First-principles data

Formula & Space group & Functional & Formation energy [eV per atom] \\
\hline
Rb4PdPtAs2 & C2/m & r2SCAN+rVV10 & -0.49 \\